Calculated properties

Ru3Ti5, (110)-cut slab, ~9 Å thick, outermost Ru replaced by Ni
functional: DFT-PBEsol
D(E) averaged from about 0.2 eV below to about 0.2 eV above EF: 0.970 states/eV per atom

Y2SrS4 in Pnma, orthorhombic, calculated at 300 K
functional: DFT (r2SCAN)
lattice thermal conductivity along the a axis within a single 100 nm grain: 1.1 W m⁻¹ K⁻¹
b-axis lattice thermal conductivity of a single 100 nm grain: 3.0 W m⁻¹ K⁻¹
grain-interior phonon thermal conductivity parallel to c at 100 nm grain size: 1.5 W m⁻¹ K⁻¹

(010) ZrCu2Na2S4 surface in C2/m, monoclinic, 7.4 Å thick film
functional: hybrid DFT (HSE06)
calculated direct band gap: 2.394 eV

CsPN2 in C2/c
functional: Boltzmann equation in r²SCAN
fractional contribution of intermode tunnelling to κph at room temperature from the phonon Boltzmann equation in r2SCAN: 1.21 %
highest-to-lowest directional ratio of lattice thermal conductivity κl at room temperature obtained by solving the BTE with r2SCAN force constants: 57.05
lattice contribution to the thermal conductivity along the least conducting axis at room temperature, calculated by solving the BTE with the r²SCAN functional: 0.84 W m⁻¹ K⁻¹
mean fractional phonon linewidth at room temperature from r²SCAN Boltzmann transport calculations: 3.23 %
lattice thermal conductivity (κxx + κyy + κzz)/3 at room temperature (r2SCAN, BTE): 16.54 W m⁻¹ K⁻¹